First-principles data

DFT-PBEsol predicts that SiO₂ in No. 122 (+2% uniaxial deformation along [110]) has a lowest q = 0 optical phonon frequency ν_opt (minus sign if imaginary) of 117.6 cm-1, a mean high-frequency relative permittivity of 2.215 and an orientationally averaged refractive index in the long-wavelength limit of 1.488. Experimentally, unstrained SiO2 (amorphous) has an electronic permittivity of 2.13. Experimentally, unstrained SiO2 (amorphous, fused quartz) has a refractive index of 1.46 (visible).
DFT-PBEsol gives RbPI₆ in No. 12 a lowest q = 0 optical phonon frequency ν_opt (minus sign if imaginary) of 15.56 cm-1.
DFT-PBEsol gives AlGa3Sb2As2 in R3m a lowest q = 0 optical phonon frequency ν_opt (minus sign if imaginary) of 35.87 cm-1.
DFT-r2SCAN predicts that SnZn₂SiAs₄ in No. 121 (biaxial ε∥ = -0.8%, (001) plane) has a lowest q = 0 optical phonon frequency ν_opt (minus sign if imaginary) of 70.94 cm-1.